Simulation summary

| Compound | Space group | Theory | Result |
|---|---|---|---|
| CdBeH2F2 | Cmmm | rev-vdW-DF2 | unit cell volume 147.7 Å³; number of atoms in the cell 12; volume per atom 12.31 Å³ |
| ordered CdS₀.₅Te₀.₅ | #156 | PET-OMAD-S (machine-learned potential) | unit cell volume 117.0 Å³; number of atoms in the cell 4 |
| Rb₃TaSe₂Po₂ | #42 | r²SCAN | unit cell volume (Z = 4) 1343 Å³; volume per atom 41.98 Å³ |
| BaIn₂ | #74 | r²SCAN | unit cell volume (Z = 4) 391.4 Å³ |
| HfZr₃Mo₈O₃₂ | #5 | r2SCANh | unit cell volume 1139 Å³; number of formula units Z 2 |
| CaMg₂CdTe₂Se₂ | #139 | r2SCANh | unit cell volume 408.6 Å³; number of formula units Z 2 |
| Nb₂CSi | #166 | PBEsol | unit cell volume (hexagonal axes) 166.5 Å³; number of formula units Z 3; volume per atom 13.88 Å³ |
| Ga₂AlB₂P₅ | #160 | SCAN+rVV10 | unit cell volume (hexagonal axes, Z = 3) 498.5 Å³ |
| Ca₂MgAg₃ | #164 | r2SCAN+rVV10 | unit cell volume 268.7 Å³; number of formula units Z 2 |
| Rb₂HfBr₄Cl₂ | #12 | r2SCAN+rVV10 | unit cell volume (18 atoms) 563.8 Å³ |
| RhTe₃ | #51 | r2SCAN+D4 | unit cell volume 219.3 Å³; number of formula units Z 2 |
| Rb₂AcNp₂O₇ | #4 | r2SCAN+U | unit cell volume (Z = 2) 439.0 Å³ |
| MoCoRhCu | #119 | PET-OMat-S (machine-learned potential) | unit cell volume (Z = 2) 103.6 Å³; volume per atom 12.95 Å³ |
| Zr₂TiCrN₄ | #10 | PET-OMat-S (machine-learned potential) | unit cell volume (Z = 1) 85.59 Å³; volume per atom 10.70 Å³ |
| cristobalite-type GeO₂ | #92 | PBEsol | unit cell volume (Z = 4) 178.2 Å³; volume per atom 14.85 Å³ |
| TiSiC2 | P3m1 | PBE | unit cell volume 47.16 Å³; number of formula units Z 1 |
| Ba₂CuTaTe₅ | #2 | r²SCAN | unit cell volume (Z = 8) 2475 Å³ |
| tetragonal spinel LiZnNbO₄ | - | HSE06 | unit cell volume 309.7 Å³; number of formula units Z 4 |
| Pd2AuCu2 | C2/m | r²SCAN | unit cell volume (Z = 2) 141.5 Å³ |
| WNbV2C3 | Cm | MACE-MPA-0 (machine-learned potential) | unit cell volume 153.5 Å³; number of atoms in the cell 14; volume per atom 10.96 Å³ |
| alpha-ZnCl₂ | - | r2SCAN+rVV10 | unit cell volume (12 atoms) 288.4 Å³ |
| KNiRhCl₆ | #162 | PET-OMat-S (machine-learned potential) | unit cell volume (18 atoms) 495.8 Å³ |
| RbLiSi₂O₅ | #14 | r²SCAN | unit cell volume (36 atoms) 490.7 Å³ |
| CsSrCl₃ | #62 | r²SCAN | unit cell volume 712.0 Å³; number of formula units Z 4 |
| Au₄PdIn₂Sn | #25 | PBEsol | unit cell volume 155.5 Å³; number of atoms in the cell 8; volume per atom 19.44 Å³ |
| Ruddlesden–Popper Li₂SrNb₂O₇ | #139 | MACE-MPA-0+D3(BJ) (machine-learned potential) | unit cell volume 288.7 Å³; number of formula units Z 2 |
| Ag2CdSiTe4 | I-42m | r2SCAN+SOC | unit cell volume (16 atoms) 505.5 Å³ |
| Pd₂As | #225 | r²SCAN | unit cell volume (12 atoms) 202.7 Å³ |
| Ca₃Mg₅Cu₂P₆ | #156 | r2SCAN+rVV10 | unit cell volume 309.9 Å³; number of formula units Z 1 |
| In₂AlAs₃ | #164 | r²SCAN | unit cell volume 128.1 Å³; number of atoms in the cell 6 |
| MgAgInSe₃ | #8 | r²SCAN | unit cell volume 329.4 Å³; number of atoms in the cell 12; volume per atom 27.45 Å³ |
| ordered In₀.₃₇₅Ga₀.₆₂₅Sb | #156 | r²SCAN | unit cell volume (16 atoms) 499.7 Å³ |